Computed values

crystal & space group & case & functional & remark & result & measured \\
\hline
c-BN (110)/cubic Sc$_2$O$_3$ (110) heterojunction & - & - & r²SCAN+rVV10 with HSE06 band edges & - & ΔE$_v$ (film relative to the substrate) 1.47 eV; ΔE$_c$ (film relative to the substrate) 1.57 eV & - \\
Sc$_2$OI$_3$ & No. 12 & - & r²SCAN+rVV10 & - & E$_{hull}$ 7 meV atom⁻¹; cohesive energy (E$_{coh}$) 4.67 eV per atom; density 4.66 g cm⁻³; formation energy per atom including spin-orbit coupling -2.053 eV per atom & - \\
CoNi4Al5 & P3m1 & at 4 GPa & r2SCAN meta-GGA & - & electronic DOS in a window of about ±0.2 eV centered on the Fermi energy 0.565 states/eV per atom; spin polarization P close to the Fermi level -25.51 %; maximum spin magnetic moment on a single atom 1.532 μB & - \\
MgTi$_3$Ir$_4$ & No. 166 & - & r2SCAN meta-GGA & - & V$_{zz}$(Mg) 0.28 ×10²¹ V/m²; Mg quadrupolar asymmetry parameter η$_Q$ 0.00; absolute value of eQV_zz/h at the magnesium nucleus 1.33 MHz; highest Mg NQR frequency 0.399 MHz & - \\
TaIr$_2$ & No. 227 & - & SevenNet-l3i5 (machine-learned potential) & - & lowest optical phonon frequency at Γ (imaginary shown as negative) -77.25 cm-1 & - \\
SrMgO$_2$ & No. 62 & - & r2SCAN meta-GGA & - & mean phonon frequency ⟨ω⟩ for Sr atoms 148 cm-1; mean phonon frequency ⟨ω⟩ for Mg atoms 362 cm-1; mean phonon frequency ⟨ω⟩ for O atoms 375 cm-1 & - \\
BaB2H6 & R3m & - & r²SCAN+rVV10 & - & ab-plane effective electron mass 0.65 m₀; m$_e$*[001] 12 m₀ & - \\
Ca$_2$Mg$_3$Zn$_3$Ge$_3$ & No. 189 & - & r2SCAN meta-GGA & metallic, and in good metals electrons carry most of the heat & ratio of bulk modulus to shear modulus 1.37; v$_l$ 5.23 km s⁻¹; transverse elastic wave velocity v$_t$ 3.18 km s⁻¹; average sound speed v$_{avg}$ 3.52 km s⁻¹; Debye temperature (Θ$_D$) 383 K; κ$_{ph}$,min 0.86 W m-1 K-1 & - \\
Zr$_2$Ir$_5$Si$_3$ & No. 36 & - & r2SCAN meta-GGA & - & DOS(E$_F$) 0.35 per eV per atom & - \\
rutile RuO$_2$ & - & neutral Ru vacancy (VRu), Ru-rich conditions & r2SCAN meta-GGA & - & formation energy without structural relaxation 6.00 eV; change in total magnetization 1.4 μB & - \\
Rb$_2$Li$_2$ZnCdSe$_4$ & No. 21 & - & DFT (PBEsol) & - & direction-averaged hole mass m$_h$ (harmonic mean) 0.556 m₀; polycrystalline shear modulus in the Voigt-Reuss-Hill approximation 15.42 GPa; polycrystalline Young's modulus (Hill) 38.68 GPa; isotropic Poisson ratio (VRH) 0.255; speed of sound (longitudinal, polycrystalline) 3.211 km s⁻¹ & - \\
amorphous La$_{0.56}$Sr$_{0.19}$Zr$_{0.17}$Ti$_{0.08}$O$_{1.53}$ & - & - & r²SCAN+rVV10 & a learned potential made the glass & harmonic c$_V$ at 100 K 0.188 J/(g K); harmonic c$_V$ at 150 K 0.266 J/(g K); harmonic c$_V$ at 200 K 0.319 J/(g K); harmonic c$_V$ at 250 K 0.355 J/(g K); harmonic c$_V$ at 300 K 0.380 J/(g K); harmonic c$_V$ at 400 K 0.409 J/(g K) & - \\
K3UO2F5 & I41/a & - & r2SCAN meta-GGA & - & E$_{hull}$ 0.0 meV atom⁻¹; cohesive energy (E$_{coh}$) 4.96 eV per atom; density 4.26 g cm⁻³; formation energy per atom including spin-orbit coupling -3.328 eV per atom & density = 4.263 g/cm³ (tetragonal, single crystal, given as specific gravity) \\
C$_4$H$_6$S$_4$ & No. 14 & - & r²SCAN+rVV10 shifted to the HSE06 gap & - & long-wavelength refractive index 2.16; ε$_{inf}$ 4.67; refractive index at 589 nm 2.61; long-wavelength birefringence 0.424; double refraction for 589 nm light 0.864; direct optical absorption onset E$_{onset}$ at 1 μm⁻¹ 1.96 eV & - \\
MnIr$_2$Sn$_4$ & No. 166 & - & DFT-LDA & not the ground state & magnetic moment per atom 0.43 μ_B/atom & - \\
MgCdPbHgSe$_4$ & No. 82 & pressurized to 3 GPa & HSE06 hybrid DFT & - & ΔV/V$_0$ -5.732 % & - \\
La$_4$PtSi$_3$ & No. 25 & - & r2SCAN meta-GGA & - & bulk modulus B 69 GPa & - \\
N2H9InP2O8 & Fdd2 & - & r²SCAN+SOC & - & valence-band spin splitting Δ$_v$ 0.00 meV; conduction-electron spin splitting 0.00 meV & - \\
RbMg$_4$As$_3$ & No. 123 & - & PET-OMat-S (machine-learned potential) & - & lowest optical phonon frequency at Γ (imaginary shown as negative) 35.73 cm-1; average κ$_L$ at 300 K 1.794 W m-1 K-1; in-plane (⊥ c) lattice thermal conductivity at 300 K 2.479 W m-1 K-1; c-axis κ$_{lat}$ at 300 K 0.423 W m-1 K-1; isotopically pure lattice thermal conductivity κ$_{pure}$ at 300 K, averaged over x, y and z 1.840 W m-1 K-1 & - \\
LaRhNiSnSb & P4/nmm & -3% biaxial strain in the (100) plane & r2SCAN meta-GGA & - & electronic DOS in a window of about ±0.2 eV centered on the Fermi energy 0.607 states/eV per atom; strain energy per atom 25.93 meV atom⁻¹; average of the two in-plane principal stresses (tension taken as positive) -6.919 GPa & - \\
Hf$_2$Se$_3$ & No. 148 & - & DFT (PBEsol) & - & enthalpy of formation -1.29 eV per atom & - \\
Er$_5$Ru$_2$O$_{12}$ & No. 12 & - & r2SCAN meta-GGA & - & non-4f contribution to the total magnetic moment 0.00 μB per formula unit & - \\
La$_2$Te & No. 139 & (1 0 3)-oriented surface, half a layer of La termination above Te & r²SCAN+rVV10 & - & electron work function 3.30 eV & - \\
AgInS$_2$ & No. 11 & - & r2SCAN meta-GGA & - & density 5.24 g cm⁻³; signed distance to the hull of all other phases (positive above) 42 meV atom⁻¹; cohesive energy (E$_{coh}$) 3.33 eV per atom & AgInS2 (chalcopyrite, I-42d): density = 5 g/cm³ (low-temperature form) \\